Compound, Space group, Functional, Remark, Result
monoclinic NiCoPt₁₀, "P2/m, #10", r²SCAN, not the ground state, unit cell volume 179.9 Å³; number of atoms in the cell 12
rhombohedral NbInMg₂O₆, "R3, #146", HSE, -, "volume of the conventional unit cell (hexagonal axes, 30 atoms) 334.7 Å³; volume per atom 11.16 Å³"
Ti2Ag, I4/mmm, EAM (force field), -, volume of the unit cell 107.4 Å³; number of atoms in the cell 6; volume per atom 17.90 Å³
trigonal PNSe, "P3₂, #145", DFT-LDA, -, unit cell volume 161.8 Å³; number of atoms in the cell 9
monoclinic TaNi₂Lu₃O₉, "P2₁/c, #14", r2SCAN+U, -, cell volume (Z = 4) 673.8 Å³; volume per atom 11.23 Å³
CsHgAsCl6, P312, r2SCAN+rVV10, -, cell volume (9 atoms) 299.2 Å³
cubic VMgCs₂F₆, "Fm3̄m, #225", r2SCAN+U, -, cell volume 606.4 Å³; number of formula units Z 4
tetragonal PtMo₂Ti₃, "P4/mmm, #123", HSE, -, unit cell volume (6 atoms) 93.03 Å³
C14 zirconium dialuminide, "P6₃/mmc, #194", PET-OMAD-S (machine-learned potential), -, conventional cell volume 207.8 Å³; number of formula units Z 4
tetragonal Mo₂AlO₆, "P4₂/mnm, #136", HSE, -, cell volume V 181.6 Å³; number of atoms in the cell 18
3R-niobium(IV) sulfide, -, rev-vdW-DF2, -, "volume of the unit cell (hexagonal axes, 9 atoms) 173.6 Å³"
Hf(CN2)2, Pbcn, r2SCAN+rVV10, -, cell volume V 421.4 Å³; number of formula units Z 4
monoclinic ZnSn₇S₈C₈N₈F₈, "Cm, #8", r2SCAN+rVV10, -, conventional cell volume 1510 Å³; number of atoms in the cell 80
rhombohedral manganese bismuth telluride, "R3̄m, #166", r2SCAN+rVV10, -, unit cell volume (hexagonal axes) 670.9 Å³; number of formula units Z 3
tetragonal AlCd₂CuSe₄, "I4̄, #82", MACE-MPA-0 (machine-learned potential), -, volume of the unit cell (Z = 2) 414.7 Å³; volume per atom 25.92 Å³
monoclinic BiSbP₂, "Pm, #6", MACE-MPA-0 (machine-learned potential), -, volume of the unit cell (4 atoms) 102.0 Å³
tetragonal Ge₃Si, "P4̄m2, #115", Tersoff (force field), -, unit cell volume 87.74 Å³; number of atoms in the cell 4; volume per atom 21.94 Å³
Ga5InN6, P4/mmm, r²SCAN, -, volume of the unit cell (12 atoms) 120.7 Å³
cubic magnesium telluride, "Fm3̄m, #225", r2SCAN+rVV10, -, conventional cell volume 208.1 Å³; number of formula units Z 4
monoclinic SnBiTlHgBr₄, "Cm, #8", GGA-PBEsol, doubtful: it relaxed to a cell whose proportions differ from the given one's by over 8%, cell volume (16 atoms) 561.8 Å³
hexagonal ZnNaP, "P6̄m2, #187", AM05, -, volume of the conventional unit cell (3 atoms) 61.60 Å³; volume per atom 20.53 Å³
Cd8Si25C25, P3m1, GGA-PBEsol, -, volume of the conventional unit cell (58 atoms) 682.1 Å³
monoclinic C₄H₇BrINS₂, "Cc, #9", r2SCAN+D3(BJ), -, volume of the conventional unit cell (64 atoms) 890.3 Å³
wurtzite zinc telluride, "P6₃mc, #186", HSEsol, -, cell volume V 112.0 Å³; number of formula units Z 2
orthorhombic Pd₂CoFeB₂, "Fmm2, #42", PET-OMat-S (machine-learned potential), -, unit cell volume (Z = 4) 253.9 Å³; volume per atom 10.58 Å³
Mn3Ni2Si, Fd-3m, r²SCAN, -, volume of the unit cell (96 atoms) 1217 Å³
tetragonal WV₆Y, "I4/mmm, #139", r²SCAN, -, unit cell volume (16 atoms) 251.7 Å³
ilmenite-type MgGeO3, R-3, rev-vdW-DF2, -, unit-cell volume (hexagonal axes) 296.7 Å³; number of atoms in the cell 30; volume per atom 9.891 Å³
monoclinic Al₁₁InMg₁₇, "Cm, #8", r²SCAN, -, cell volume (58 atoms) 1160 Å³; volume per atom 20.00 Å³
triclinic In₁₆AuBa₂₄P₃₁, "P1, #1", r²SCAN, -, cell volume (Z = 1) 2197 Å³
orthorhombic Si₃O₃N₂, "Ima2, #46", r²SCAN, -, unit cell volume 773.8 Å³; number of formula units Z 8
monoclinic AlGaCd₂Ca, "C2, #5", r²SCAN, -, unit-cell volume 222.8 Å³; number of formula units Z 2